1. SrBi2O4 (C2/m), Sn on Bi's site, site 4i at 0.42 0 0.73: DD-RSH-CAM E(+/-) - E_VBM 2.72 eV, E_CBM - E(+/-) 2.09 eV